Computed values

HfFe2B2 (space group I4/mmm), -0.75% biaxial strain in the (001) plane | PBEsol | strain component in the direction normal to (001): 0.568 %